First-principles data

Ra2Ga2O5 (space group #61) by DFT (r2SCAN) → magnetic moment 0.00 μB per formula unit
ScRu4Ga3 (space group Im-3m) by DFT (r2SCAN) (remark: the magnetic order is undecided) → magnetic moment 0.87 μB/formula unit
lithium nickel dioxide (space group #5) by DFT (r2SCAN) (remark: the magnetic order is undecided) → magnetic moment 0.00 μB per formula unit
Nb9C8S2 (space group #164) by DFT (PBE) → magnetic moment per formula unit 0.00 μB
Mn3ZnN antiperovskite by r2SCAN+rVV10 (remark: the magnetic order is undecided) → net moment 0.00 μB/formula unit
half-Heusler TiCoAs (space group #216) by DFT (r2SCAN) → net magnetic moment per formula unit 0.00 μB
CrW2Ni9 (space group #164) by OFR2 (remark: another spin order may be lower) → magnetic moment per formula unit 5.65 μB
NiIrCu (space group #129) by DFT (r2SCAN) → net magnetic moment per formula unit 0.00 μB